Simulation summary

PBEsol run on In7AsSb6 in I-4m2, Sn substituting for In (site 2 of 4), 1 in 14 finished: substitution energy = 0.66 eV
PET-OMat-S (machine-learned potential) run on Zr₆CuGa₂ in P31m, Sn_Ga center, 1 in 12 (remark: doubtful: it relaxed to a cell whose proportions differ from the given one's by over 8%) finished: substitution energy = -0.09 eV
HSE06 run on mullite-type Bi₂Fe₄O₉, N_O center (site 3 of 4), 1 in 18 (remark: not the ground state) finished: substitution energy = 5.50 eV
HSE06 run on IrP₂ in P2₁/c, Ni_Ir center, 1 in 12 finished: substitution energy = 2.33 eV
r2SCAN run on PdIn in Pm3̄m, Bi_Pd center, 1 in 16 finished: substitution energy = 3.26 eV
optB88-vdW run on Zr4C2SbAs in P-6m2, Pb substituting for As, 1 in 4 (remark: doubtful: it includes the strain energy of another functional's geometry) finished: substitution energy = 2.43 eV
LDA run on Ag₂CdSnSSe₃ in Cm, I_Se center (site 2 of 2), 1 in 12 (remark: doubtful: it includes the strain energy of another functional's geometry) finished: substitution energy = 0.17 eV
r2SCAN run on TaRh₂Zn in I4/mmm, Pt_Rh center, 1 in 16 finished: substitution energy = -0.09 eV
PBEsol run on Pb2SeTe in Pmm2, Bi substituting for Se, 1 in 8 finished: substitution energy = 1.67 eV
LDA run on InGaZnO₄ in R3m, Na_In center, 1 in 7 (remark: doubtful: it includes the strain energy of another functional's geometry) finished: substitution energy = 4.00 eV
HSE06 run on Hf₂PtGa₂ in C2/m, Zr_Hf center (10-fold site), 1 in 12 finished: substitution energy = -0.23 eV
optB88-vdW run on AuPSe₄ in P1̄, Bi_Se center (site 3 of 4), 1 in 24 (remark: doubtful: it includes the strain energy of another functional's geometry) finished: substitution energy = 0.32 eV
r2SCAN+rVV10 run on α-TeO₂, Ru_Te center, 1 in 8 (remark: doubtful: it includes the strain energy of another functional's geometry) finished: substitution energy = 1.50 eV
TM run on Al₂Ti₂GeO₉ in C2/m, N_O center (site 1 of 7), 1 in 18 (remark: doubtful: it includes the strain energy of another functional's geometry) finished: substitution energy = 4.48 eV
HSE06 run on HfTaNb2C4 in R3m, B substituting for C (next to 3 Hf and 3 Nb), 1 in 16 finished: substitution energy = 0.53 eV
r2SCAN+D3(BJ)-ATM+SOC run on Hf₅N₂ in P1̄, Bi_Hf center (site 3 of 3), 1 in 20 (remark: doubtful: it includes the strain energy of another functional's geometry) finished: substitution energy = 3.83 eV
r2SCAN run on SrInB2O6 in R-3, Si substituting for B, 1 in 8 finished: substitution energy = -1.78 eV
LDA run on VMoMn₄ in F4̄3m, Co_Mn center, 1 in 16 (remark: doubtful: it includes the strain energy of another functional's geometry) finished: substitution energy = 0.01 eV
SevenNet-l3i5 (machine-learned potential) run on Yb2MnSe4 in I41/amd, Bi substituting for Mn, 1 in 4 finished: substitution energy = -0.14 eV
LDA run on B₂PSb in R3m, Si_P center (site 2 of 2), 1 in 18 (remark: doubtful: it includes the strain energy of another functional's geometry) finished: substitution energy = 0.48 eV
r2SCAN run on cubic ZnS, Si_S center, 1 in 16 finished: substitution energy = 5.11 eV
r2SCAN run on CoPd₂Ni in Cmmm, Zn_Ni center, 1 in 8 (remark: doubtful: the cell isn't fully relaxed) finished: substitution energy = -1.21 eV
LDA run on Ti2Al2Hf2C5 in R-3m, B substituting for C (5-fold site), 1 in 15 (remark: doubtful: it includes the strain energy of another functional's geometry) finished: substitution energy = 1.78 eV
r2SCAN run on MAX-phase Cr₂GaN, Ni_Cr center, 1 in 16 (remark: doubtful) finished: substitution energy = 0.76 eV
PBEsol run on Mg3BN3 in P63/mmc, Se substituting for N (5-fold site), 1 in 24 finished: substitution energy = 1.57 eV
HSE06 run on IrAgCu₆ in P4/mmm, Cd_Ag center, 1 in 4 finished: substitution energy = -0.29 eV
HSE06 run on BaSrCaFeO6 in F-43m, K substituting for Ca, 1 in 4 (remark: doubtful: it includes the strain energy of another functional's geometry) finished: substitution energy = 3.73 eV
r2SCAN+SOC run on LaNiAuSn₂ in Cmme, Bi_Sn center (5-fold site), 1 in 12 (remark: doubtful: it includes the strain energy of another functional's geometry) finished: substitution energy = 0.52 eV
PBEsol run on ZnSe in R3m, Al_Zn center (site 1 of 3), 1 in 12 finished: substitution energy = 1.07 eV
r2SCAN run on Ru₂CoNi₂Al₅ in P4/mmm, Fe_Ru center, 1 in 8 (remark: doubtful) finished: substitution energy = 1.11 eV
AM05 run on columbite-type SnO₂, Be_Sn center, 1 in 8 (remark: doubtful: it includes the strain energy of another functional's geometry) finished: substitution energy = 3.83 eV
PBEsol run on Cd₃Tl₂Sb₃ in P1̄, Pb_Sb center (next to 3 Cd and 1 Sb), 1 in 12 finished: substitution energy = 0.64 eV